Computed values

orthorhombic intermetallic Y2Ni3Cu4 [Fmmm] was studied in DFT (r2SCAN), where its reflectivity for light of wavelength 450 nm equals 50 %, its reflectivity for light of wavelength 550 nm equals 52 %, its reflectivity for light of wavelength 633 nm equals 58 % and its reflectivity for light of wavelength 650 nm equals 60 %.

rhombohedral intermetallic La4Mg [R-3m] was studied in DFT (r2SCAN), where its reflectivity for light of wavelength 450 nm equals 70 %, its reflectivity for light of wavelength 550 nm equals 71 %, its reflectivity for light of wavelength 633 nm equals 72 % and its reflectivity for light of wavelength 650 nm equals 72 %.

Within r2SCAN+rVV10, hexagonal LaO (lanthanum oxide) [P6_3/m] is found to have a reflectivity for light of wavelength 450 nm of 25 %, a reflectivity for light of wavelength 550 nm of 44 %, a reflectivity for light of wavelength 633 nm of 49 % and a reflectivity for light of wavelength 650 nm of 49 %.

cubic intermetallic ZrNiRhIn [F-43m] was studied in DFT (r2SCAN), where its reflectivity for light of wavelength 450 nm equals 48 %, its reflectivity for light of wavelength 550 nm equals 46 %, its reflectivity for light of wavelength 633 nm equals 38 % and its reflectivity for light of wavelength 650 nm equals 39 %.

CuNi5Te8 [F-43m] was studied in DFT (r2SCAN), where its reflectivity for light of wavelength 450 nm equals 49 %, its reflectivity for light of wavelength 550 nm equals 56 %, its reflectivity for light of wavelength 633 nm equals 56 % and its reflectivity for light of wavelength 650 nm equals 56 %.

Within DFT (r2SCAN), orthorhombic intermetallic Ba2Cu2Ga [Immm] is found to have a reflectivity for light of wavelength 450 nm of 46 %, a reflectivity for light of wavelength 550 nm of 56 %, a reflectivity for light of wavelength 633 nm of 55 % and a reflectivity for light of wavelength 650 nm of 55 %.

LuCo3B2 [P6/mmm] was studied in DFT (r2SCAN), where its reflectivity for light of wavelength 450 nm equals 45 %, its reflectivity for light of wavelength 550 nm equals 49 %, its reflectivity for light of wavelength 633 nm equals 57 % and its reflectivity for light of wavelength 650 nm equals 58 %.

Within r2SCAN+rVV10, rhombohedral Y2PtTe (yttrium platinum telluride) [R-3m] is found to have a reflectivity for light of wavelength 450 nm of 30 %, a reflectivity for light of wavelength 550 nm of 21 %, a reflectivity for light of wavelength 633 nm of 37 % and a reflectivity for light of wavelength 650 nm of 40 %.